Calculated properties

According to DFT-r2SCAN, a-W₈₀Mo₂₀ (remark: a learned potential made the glass; some cells are partly ordered) has a Kubo-Greenwood resistivity at 300 K of 130 μΩ cm.